Simulation summary

According to r²SCAN and HSE06, hexagonal Nd3MnGaS7 (P6_3) (remark: signs depend on the cell's orientation) has a piezoelectric strain coefficient (d14) of -1.0 pC/N, a piezoelectric strain coefficient (d15) of 2.0 pC/N, a piezoelectric strain coefficient (d31) of 14.8 pC/N and a piezoelectric strain coefficient (d33) of -42.0 pC/N. According to rev-vdW-DF2, trigonal ScGe2SbTe5 (P3m1) (-1% biaxial strain parallel to (0001)) has a volume of 29 Å³ per atom. According to PET-MAD-S 1.6 (machine-learned potential), MgHg4Zn3Te8 (P3m1) has a volume of 33 Å³ per atom. According to r2SCAN, tetragonal CaLaNi4Ge4 (P4/mmm) has a states at the Fermi level of 0.73 per eV per atom. According to r2SCAN, wurtzite boron arsenide (P6_3mc) (for T = 600 K) has a lattice thermal conductivity within one 100 nm grain (a) of 86 W/(m K), a lattice thermal conductivity within one 100 nm grain (b) of 86 W/(m K) and a lattice thermal conductivity within one 100 nm grain (c) of 77 W/(m K). At the r²SCAN+rVV10 level, amorphous Al84Zr16 oxide (remark: a learned potential made the glass) shows a Cahill-Pohl minimum thermal conductivity at 300 K of 1.4 W/(m K), a Cahill-Pohl minimum thermal conductivity at high temperature of 1.8 W/(m K), a longitudinal speed of sound of 7.62 km/s and a transverse speed of sound of 4.11 km/s. At the r²SCAN+rVV10 level, monoclinic sulfur trioxide (P2_1/c) shows a mean Bader basin volume (S) of 4.2 Å³ and a mean Bader basin volume (O) of 15.5 Å³. According to r2SCAN, La6Ir3Cu (P21/m) has a volume of 30 Å³ per atom. Experiment gives MgTiO3 (R-3) a band gap of 3.7 eV (298 K). At the DD-r²SCANH+SOC level, orthorhombic magnesium titanate (Cmcm) shows a calculated smallest direct gap of 4.282 eV. At the r2SCAN level, InTe (R3m) shows a powder d of 45.2 pm/V, a largest d with pump and harmonic polarised alike of 65.6 pm/V and a Miller ratio of 0.105 pm/V. At the r²SCAN+D3(BJ) level, Ti substituting for Y in YCu2BiO2Se2 (P4mm) (1 in 4) shows a net spin moment of the cell of 1 μB and a largest spin moment on one atom of 0.691 μB. At the r2SCAN level, triclinic AgPd(SO4)2 (P-1) shows an elastic constant (C11) of 128 GPa, an elastic constant (C12) of 49.8 GPa, an elastic constant (C13) of 35.8 GPa, an elastic constant (C22) of 88.9 GPa, an elastic constant (C23) of 32.3 GPa and an elastic constant (C33) of 43.7 GPa. When As4S4 (realgar, P21/c) is measured, the band gap is 2.5 eV. According to an optimally tuned hybrid with spin-orbit coupling, monoclinic tetraarsenic tetrasulfide (C2/c) has a calculated band gap of 2.8 eV. At the r2SCAN level, scheelite-type lutetium orthovanadate (for T = 300 K) shows a median free path (heat carriers) of 34 nm, a median speed (heat carriers) of 2.9 km/s and a median lifetime (heat carriers) of 9.9 ps. According to r2SCAN, rhombohedral SrOs3PtSb12 (R-3) (temperature: 300) has a lattice thermal conductivity along c at 300 K by the Boltzmann equation in r2SCAN of 5.71 W/(m K). At the r2SCAN level, the Mössbauer signal from 121Sb nuclei in monoclinic Sc4SbSe2S (P2/m) shows an isomer shift against InSb (Sb) of 1.57 mm/s, a quadrupole coupling (Sb) of -0.64 mm/s, a field gradient Vzz (Sb) of 1.45 ×10²¹ V/m² and a field gradient's asymmetry (Sb) of 0.58. According to r²SCAN + spin-orbit coupling, hole-type charge carriers in rhombohedral zinc phosphorus triselenide (R-3) has a Seebeck coefficient at 300 K (doping 1e+18 per cm³) of 598 μV/K, a Seebeck coefficient at 300 K (doping 1e+19 per cm³) of 400 μV/K, a Seebeck coefficient at 300 K (doping 1e+20 per cm³) of 203 μV/K and a Seebeck coefficient at 300 K (doping 1e+21 per cm³) of 43 μV/K. According to HSE06, the H_{i}–Be_{Al} center in zinc-blende aluminum arsenide (F-43m) has a binding energy (positive if they attract) (Fermi level at the valence band's top) of 0.95 eV, a binding energy (positive if they attract) (Fermi level at mid-gap) of 0.94 eV and a binding energy (positive if they attract) (between neutral defects) of 2.55 eV. According to r2SCAN, Li2VF6 (P-31m) has a volume of 10 Å³ per atom. According to r²SCAN+rVV10, cubic CuAlCr4Te8 (F-43m) (for T = 300 K) has a lattice thermal conductivity of 9.1 W/(m K), an isotopically pure lattice thermal conductivity of 9.4 W/(m K), a lattice thermal conductivity in 100 nm grains of 3.9 W/(m K), a lattice thermal diffusivity of 6.0 mm²/s, an isochoric heat capacity of 1.52 MJ/(m³ K) and a heat capacity weighted anharmonic linewidth percent of frequency of 0.82. At the r²SCAN with HSE06 band edges level, K_{Ba} in monoclinic BaBi2B4O10 (P2_1/c) (remark: further charges may be stable) shows a zero phonon line (electron capture at charge 0) of 3.89 eV, a relaxation energy (electron capture at charge 0) of 1.15 eV, a mean phonon energy (electron capture at charge 0) of 86 meV, a lower bound on the Huang Rhys factor (electron capture at charge 0) of 13.4, a classical barrier to nonradiative capture (electron capture at charge 0) of 1.64 eV and an emission peak if radiative (electron capture at charge 0) of 2.75 eV. As measured, GaP0.2As0.8 (alloy, F-43m) has a band gap of 1.67 eV (polycrystal, 1e+17 carriers per cm³, 300 K, direct, electroreflectance). At the LDA level, tetragonal ordered GaP0.2As0.8 (I-4) shows a calculated smallest direct gap of 0.689 eV. At the SevenNet-l3i5 (machine-learned potential) level, In2SnGeTe4 (P2/m) shows a bulk modulus of 39 GPa. According to PBEsol, trigonal RaBi2O6 (P-31m) has a static dielectric constant of 12. According to r²SCAN with HSE06 band edges, N_{S} in orthorhombic SrSc2S4 (Pnma) (Wyckoff position 4c at (0.09, 0.25, 0.57), growth conditions giving the defect its lowest formation energy) (remark: further charges may be stable) has a formation energy with Fermi level in mid gap of 1.67 eV. According to r²SCAN+rVV10, the (110) facet of tetragonal PbSn4Te5 (I4/mmm) (remark: about 0.7 eV more on a face of like energy) has a surface semilocal electron affinity of 3.74 eV and a surface semilocal ionisation energy of 3.96 eV. According to HSE06, O_{i} in tetragonal Ba3Y2O6 (I4/mmm) (remark: further charges may be stable) has a transition level above valence band (0/-2) of 1.20 eV and a transition level below conduction band (0/-2) of 2.78 eV. According to r2SCAN, Na2CuPt2O6 (C2/m) has a nearest neighbours (Cu–O) of 1.95 Å, a nearest neighbours (Pt–O) of 2.01 Å and a nearest neighbours (Na–O) of 2.36 Å. According to vdW-DF-cx, orthorhombic BaCaSi (Pnma) has a volume of 32 Å³ per atom. At the r2SCAN level, RbLaPtO3 (C2/m) shows an electrons per atom (filled shells, Pt 5d) of 8.3, a band centre from the valence band top (filled shells, Pt 5d) of -2.86 eV, an electrons per atom (filled shells, O 2p) of 4.9 and a band centre from the valence band top (filled shells, O 2p) of -3.55 eV. According to r²SCAN+rVV10, a-Al$_2$O$_3$-MgO-HfO$_2$ (molar ratio 53.8:36.9:9.2) (remark: a learned potential made the glass) has a harmonic heat capacity (100 K) of 0.211 J/(g K), a harmonic heat capacity (150 K) of 0.365 J/(g K), a harmonic heat capacity (200 K) of 0.500 J/(g K), a harmonic heat capacity (250 K) of 0.608 J/(g K), a harmonic heat capacity (300 K) of 0.693 J/(g K) and a harmonic heat capacity (400 K) of 0.808 J/(g K). At the r²SCAN + spin-orbit coupling level, monoclinic Lu2NCl3 (C2/m) shows a valence spin splitting of 0.00 meV, a valence spin splitting coefficient α of 0.00 eV Å, a conduction spin splitting of 0.00 meV and a conduction spin splitting coefficient α of 0.00 eV Å.